CaSnF6 (Fm-3m), electrons by r²SCAN+SOC -> Seebeck coefficient at 600 K (doping 1e+18 per cm³) -546 μV/K, Seebeck coefficient at 600 K (doping 1e+19 per cm³) -349 μV/K, Seebeck coefficient at 600 K (doping 1e+20 per cm³) -165 μV/K, Seebeck coefficient at 600 K (doping 1e+21 per cm³) -46 μV/K
barium zinc uranium oxide Ba2ZnUO6 (Fm-3m), p-type transport by r²SCAN+SOC -> Seebeck coefficient at 600 K (doping 1e+18 per cm³) 759 μV/K, Seebeck coefficient at 600 K (doping 1e+19 per cm³) 560 μV/K, Seebeck coefficient at 600 K (doping 1e+20 per cm³) 363 μV/K, Seebeck coefficient at 600 K (doping 1e+21 per cm³) 175 μV/K